DFT results

Task: estimate the HSE result for Be on Si's site next to Ge on Si's site in 4H-SiC (P63mc).
Answer: (0/-1) CTL above the VBM 0.35 eV, (0/-1) CTL below the CBM 2.79 eV, (-1/-2) CTL above the VBM 1.14 eV and (-1/-2) CTL below the CBM 2.00 eV